Crystal, Space group, System, Theory, Result
MgIn2SeS3, P1, "ε_[100] = +3.6%, uniaxial", DFT-r2SCAN, longest distance from S to its first shell of neighbours 2.490 Å; mean transverse strain -1.251 %
niobium trisulphide-I, -, under biaxial strain of -0.8% in the (001) plane, HSE06+D3, longest distance from S to its first shell of neighbours 2.632 Å; strain normal to the (001) plane 0.499 %